Computed values

Q: What does HSE give for Yb2Ni4SnPb in P4/mmm, No. 123?
A: The unit cell volume (Z = 2) is 288.7 Å³.

Task: estimate the SevenNet-l3i5 (machine-learned potential) result for CsLiTeO4 in F-43m, No. 216.
Answer: unit cell volume 667.0 Å³ and number of formula units Z 4

Q: What does r²SCAN give for YTi4N5 in P1, No. 1?
A: The unit cell volume is 646.8 Å³, the number of atoms in the cell is 60 and the volume per atom is 10.78 Å³.

Task: estimate the r²SCAN result for ZnZrF6 in Fm-3m.
Answer: unit cell volume 522.2 Å³ and number of formula units Z 4

Task: estimate the r²SCAN result for SrCaAl4 in F-43m, No. 216.
Answer: unit cell volume (24 atoms) 536.9 Å³ and volume per atom 22.37 Å³

Task: estimate the SOGGA result for CoPt4Ge3 in I4/mmm, No. 139.
Answer: unit cell volume (16 atoms) 233.8 Å³ and volume per atom 14.61 Å³

Q: What does PET-OMAD-S (machine-learned potential) give for ZrTaN2 in C2/m, No. 12?
A: The unit cell volume is 176.2 Å³ and the number of atoms in the cell is 16.

Task: estimate the r²SCAN result for normal spinel magnesium indium sulfide.
Answer: unit cell volume (56 atoms) 1260 Å³

Q: What does vdW-DF-cx give for Ta2Ti3C2N3 in P-6m2, No. 187?
A: The unit cell volume is 104.3 Å³ and the number of atoms in the cell is 10.

Task: estimate the PET-OMat-S (machine-learned potential) result for rutile tin dioxide in P4_2/mnm, No. 136.
Answer: unit cell volume 75.76 Å³ and number of atoms in the cell 6

Q: What does r2SCAN+rVV10 give for Sc3I7Cl in Cm, No. 8?
A: The unit cell volume is 771.5 Å³ and the number of atoms in the cell is 22.

Q: What does GGA-PBEsol give for SrCuInS3 in Cmcm, No. 63?
A: The unit cell volume (24 atoms) is 484.1 Å³ and the volume per atom is 20.17 Å³.

Task: estimate the HSE06+D3 result for chalcopyrite silver gallium selenide.
Answer: unit cell volume 383.4 Å³ and number of formula units Z 4

Q: What does r²SCAN give for Nb5Ru4B in P2/m, No. 10?
A: The unit cell volume is 1191 Å³ and the number of atoms in the cell is 80.

Q: What does PET-OMAD-S (machine-learned potential) give for BeO2 in Pa-3?
A: The unit cell volume is 77.80 Å³ and the number of formula units Z is 4.

Q: What does r²SCAN give for Fe5Co3 in C2, No. 5?
A: The unit cell volume is 183.0 Å³ and the number of atoms in the cell is 16.

Q: What does PET-MAD-S 1.6 (machine-learned potential) give for α-tungsten carbide?
A: The unit cell volume is 21.07 Å³ and the number of formula units Z is 1.

Task: estimate the r²SCAN result for Co2Ni5Pd2 in C2/m, No. 12.
Answer: unit cell volume (Z = 2) 209.9 Å³ and volume per atom 11.66 Å³

Task: estimate the r²SCAN result for LuHfHO3 in P-1, No. 2.
Answer: unit cell volume 145.2 Å³ and number of formula units Z 2

Q: What does PET-MAD-S 1.6 (machine-learned potential) give for ScGaO3 in R3c, No. 161?
A: The unit cell volume (hexagonal axes, 30 atoms) is 319.5 Å³.

Task: estimate the r²SCAN result for lithium carbide in Cmce, No. 64.
Answer: unit cell volume (Z = 4) 187.5 Å³ and volume per atom 11.72 Å³

Task: estimate the r2SCAN+D3(BJ) result for Zr3S3Se2Te in P3m1, No. 156.
Answer: unit cell volume 223.9 Å³ and number of atoms in the cell 9

Q: What does r²SCAN give for Fr2PtF5 in P4/mmm?
A: The unit cell volume is 187.3 Å³ and the number of formula units Z is 1.

Q: What does GGA-PBE give for Sc5AlN6 in P31m, No. 157?
A: The unit cell volume is 156.4 Å³ and the number of formula units Z is 1.